1. RuAu [P$\bar{6}$m2, #187]: DFT-r2SCAN Θ$_D$ (elastic) 254.4 K
2. RuNiAl$_2$ [P4/mmm, #123]: PET-OMat-S (machine-learned potential) elastic constant C$_{44}$ 104.7 GPa, Poisson's ratio (Voigt–Reuss–Hill average) 0.262, speed of sound (longitudinal, polycrystalline) 6.587 km s⁻¹, polycrystalline transverse sound velocity 3.743 km s⁻¹, Θ$_D$ (elastic) 528.7 K